Cs4KNiO4 (space group P2_1/c) by r2SCAN+U => atomic volume 27.9 Å³/atom
CrN2Th (space group P4/mmm) by r2SCAN => magnetization M 0.00 μB/atom
ordered MgGe0.5Si0.5N2 (space group Pmn2_1), neutral Mg vacancy, Mg-rich regime by r2SCAN => formation energy 6.47 eV
I41/amd WB(001) on Pca21 HfO2(100) by r2SCAN+rVV10 => shortest interatomic distance across the interface 2.09 Å, interface dipole potential step ΔV 0.07 eV
GaMoNi14 (space group P4/mmm) by r2SCAN with spin–orbit coupling => orbital moment of Mo for c-axis magnetisation -0.002 μB, m_L(Mo) with spins along the a direction -0.005 μB
SSe3SnTi (space group P3m1), under 1.5 GPa pressure by r2SCAN+rVV10 => lowest zone-centre optic mode frequency (negative when imaginary) 30.01 cm-1
(01-15) SiTe surface (space group R3m) by r2SCAN+rVV10 => surface energy γ 0.39 J m-2
CsCl-type ScZn by r2SCAN (remark: metallic, and in good metals electrons carry most of the heat) => electronic thermal conductivity κ_e at 300 K estimated using the Wiedemann-Franz law 36 W/mK, bulk modulus divided by modulus of rigidity 1.64, longitudinal wave speed c_L 5.50 km/s, shear wave velocity 3.19 km/s, Debye velocity 3.54 km/s, Debye temp. 399 K, minimum phonon thermal conductivity 0.95 W/mK
non-crystalline IGTO (Sn:Ga:In = 75:16:9) by r2SCAN+rVV10 (remark: a learned potential made the glass) => vibrational specific heat (harmonic, T = 100 K) 0.161 kJ/(kg K), vibrational specific heat (harmonic, T = 150 K) 0.240 kJ/(kg K), vibrational specific heat (harmonic, T = 200 K) 0.302 kJ/(kg K), vibrational specific heat (harmonic, T = 250 K) 0.349 kJ/(kg K), vibrational specific heat (harmonic, T = 300 K) 0.384 kJ/(kg K), vibrational specific heat (harmonic, T = 400 K) 0.429 kJ/(kg K)
InFeB2O6 (space group R-3), +1% uniaxial strain along [11-20] by r2SCAN (remark: not the ground state) => lowest zone-centre optic mode frequency (negative when imaginary) 178.2 cm-1
ZnTe (100)/AlSb (100) heterojunction, fit 2 by HSE06 => VBO (film relative to the substrate) -0.05 eV
MgNb2S4 (space group Pnnm) by r2SCAN with spin–orbit coupling => spin-orbit-induced spin splitting in the valence band 0.00 meV, VB spin-splitting coefficient α 0.00 eV Å, spin splitting Δ_CB 0.00 meV, coefficient α of the linear-in-k spin splitting in the conduction band 0.00 eV Å
Fe2Ir (space group C2/m) by r2SCAN => modulus of rigidity 80.7 GPa, E-modulus 215 GPa, Poisson ratio (ν) 0.33, D_calc 13.1 g/cm^3, hydrostatic bulk modulus 210 GPa, A_U 3.3
BaRhNbO6 (space group C2) by r2SCAN => atomic volume 15.2 Å³/atom
AuCuPd (space group I4mm) by r2SCAN => elastic constant C11 198 GPa, elastic constant C12 142 GPa, elastic constant C13 162 GPa, elastic constant C33 181 GPa, elastic constant C44 86.0 GPa, elastic constant C66 63.0 GPa
Ruddlesden-Popper Sr2TiO4 (space group I4/mmm), +1.5% shear strain between [100] and [001] by rigid-ion Morse (force field) => elastic strain energy 0.472 meV atom⁻¹, τ_shear 0.730 GPa